Simulation summary

crystal & symmetry & theory & result \\
\hline
C$_{5}$P$_{4}$ & R3c & r2SCAN+D3(BJ) & cell volume (hexagonal axes) 1157 Å³; number of atoms in the cell 54 \\
ordered MgBr$_{1.5}$I$_{0.5}$ & P3m1 & PBE+D3(BJ) & unit-cell volume (6 atoms) 168.6 Å³; volume per atom 28.10 Å³ \\